Q: What does r²SCAN+rVV10 give for WY$_{6}$Te$_{2}$ (#189)?
A: The electrons per atom (filled shells, Y 4d) is 2.1, the band centre from the Fermi level (filled shells, Y 4d) is -1.71 eV, the electrons per atom (filled shells, W 5d) is 5.1, the band centre from the Fermi level (filled shells, W 5d) is -1.45 eV, the electrons per atom (filled shells, Te 5s) is 1.6 and the band centre from the Fermi level (filled shells, Te 5s) is -12.69 eV.